Computed values

InAl3N3Sb (space group Pm), on the lattice of InAl3N3As by DFT (r2SCAN) => minimum optical phonon frequency ω_min at the Γ point (imaginary modes negative) 43.10 cm-1
TlAgFe₂Cl₈ (space group No. 148) by r2SCAN+U+rVV10 shifted to the HSE06 gap => static refractive index n(0) 1.98, optical permittivity ε_opt 3.93, refractive index at a wavelength of 589 nm 2.10, Δn (long-wavelength limit) 0.022, birefringence value (Δn) at λ = 589 nm 0.051, Abbe number 7.2
ordered Sn₀.₅Ge₀.₅B₃ (space group No. 74) by hybrid DFT (HSE06) => theoretical lowest direct bandgap 1.23 eV, theoretical E_g^SOC 0.91 eV, volumetric mass density 4.66 g cm⁻³, energy relative to competing phases 72 meV atom⁻¹
ordered Na₀.₅Li₁.₅ThSe₃ (space group No. 12) by DFT (r2SCAN) => distance to the convex hull 43 meV atom⁻¹, cohesive energy 4.44 eV/atom, volumetric mass density 5.46 g cm⁻³, energy of formation including the spin-orbit interaction -1.699 eV/atom
K₃LaCl₆ (space group No. 14) by r2SCAN+rVV10 => distance to the convex hull 52 meV atom⁻¹, cohesive energy 3.99 eV/atom, volumetric mass density 2.46 g cm⁻³
single-layer WSSe (Se side down) on a ruthenium aluminide (110) electrode by r2SCAN+rVV10 with HSE06 band edges (remark: this method failed a lab check: a barrier's change between two contacts, against spectra) => n-type Schottky barrier 0.982 eV, p-type Schottky barrier 0.948 eV
Pb₂TeO₆ (space group No. 163) by DFT (r2SCAN) => n-type DOS effective mass 0.44 mₑ, N_c at 300 K 7.3e+18 per cm³, gap to the next-higher conduction band 0.72 eV, hole effective mass m_h* 0.75 mₑ, m*_DOS,h 1.2 mₑ, hole effective density of states (Nv) at 300 K 3.1e+19 per cm³
Sc₃MnGa₃ (space group No. 12) by DFT (r2SCAN) => bulk elastic modulus 83 GPa